DFT results

cubic SrNbO₃ was studied in DFT-PBEsol, where its unit-cell volume (Z = 1) equals 64.91 Å³.

Within MACE-MPA-0 (machine-learned potential), orthorhombic YAlIn₂N₄ (Pmm2, No. 25) is found to have a unit-cell volume (Z = 1) of 100.1 Å³.

InSbS3 (C2/m) was studied in HSE06+D3, where its unit-cell volume equals 490.7 Å³ and its number of formula units Z equals 4.

monoclinic Ti₅Te (C2/m, No. 12) was studied in DFT-PBEsol, where its unit-cell volume (Z = 2) equals 205.9 Å³.

orthorhombic BaFe₂Se₃ (Pnma, No. 62) was studied in DFT-r2SCAN, where its unit-cell volume (Z = 4) equals 609.6 Å³ and its volume per atom equals 25.40 Å³.

Within r2SCAN+D3(BJ), AgNCO (P21/m) is found to have a unit-cell volume of 113.5 Å³ and a number of formula units Z of 2.

monoclinic Na₃LiGe₈N₁₂ (Cm, No. 8) was studied in DFT-PBEsol, where its unit-cell volume equals 576.1 Å³, its number of atoms in the cell equals 48 and its volume per atom equals 12.00 Å³.

Within DFT-PBEsol, cubic MnIrCoSn (F4̄3m, No. 216) is found to have a unit-cell volume of 227.9 Å³ and a number of formula units Z of 4.

Within OFR2, trigonal Sr₂CdO₃ (P3̄m1, No. 164) is found to have a unit-cell volume (6 atoms) of 92.70 Å³.

monoclinic Ba₂LuZrO₆ (C2/m, No. 12) was studied in MACE-MPA-0 (machine-learned potential), where its unit-cell volume equals 316.7 Å³ and its number of atoms in the cell equals 20.

Within DFT-r2SCAN, orthorhombic ZrWO₄ (Cmcm, No. 63) is found to have a unit-cell volume of 295.4 Å³ and a number of formula units Z of 4.

Within r2SCAN+rVV10, monoclinic Cs₃OF (P2₁/m, No. 11) is found to have a unit-cell volume of 297.4 Å³ and a number of formula units Z of 2.

beta-zinc diphosphate (C2/m, No. 12) was studied in optB88-vdW+U, where its unit-cell volume equals 232.0 Å³ and its number of formula units Z equals 2.

Cu2ZnSnS2Se2 (C2) was studied in GAM, where its unit-cell volume (16 atoms) equals 372.2 Å³.

tetragonal CoRuV₄ (P4/mmm, No. 123) was studied in SevenNet-0 (machine-learned potential), where its unit-cell volume (6 atoms) equals 89.97 Å³.

Within DFT-HSE06, trigonal NaZn₃ScO₅ (P3m1, No. 156) is found to have a unit-cell volume of 118.5 Å³ and a number of formula units Z of 1.